Task: estimate the SevenNet-0 (machine-learned potential) result for Co$_2$LaPt$_3$ in Cmmm, No. 65.
Answer: unit cell volume (12 atoms) 209.9 Å³

Task: estimate the r2SCAN+U result for FeTiRuO6 in P-31c.
Answer: unit-cell volume (18 atoms) 187.0 Å³

Task: estimate the r2SCAN+D3(BJ) result for LiO2Br in Cmcm.
Answer: volume of the unit cell (Z = 4) 231.2 Å³

Q: What does PW91 give for ordered In$_{0.4}$Ga$_{0.6}$As in R3m, No. 160?
A: The cell volume (hexagonal axes) is 794.0 Å³ and the number of atoms in the cell is 30.

Q: What does DFT (PBE) give for B20 RuGe in P213?
A: The volume of the unit cell is 118.4 Å³, the number of formula units Z is 4 and the volume per atom is 14.80 Å³.

Q: What does DFT (PBE) give for WC-type MoN in P-6m2?
A: The volume of the unit cell is 20.32 Å³, the number of atoms in the cell is 2 and the volume per atom is 10.16 Å³.

Task: estimate the EAM (force field) result for L12 Ag3Mg in Pm-3m.
Answer: conventional cell volume 72.68 Å³ and number of formula units Z 1

Task: estimate the DFT (LDA) result for CsI$_6$RbTe in F-43m, No. 216.
Answer: cell volume V (Z = 4) 1482 Å³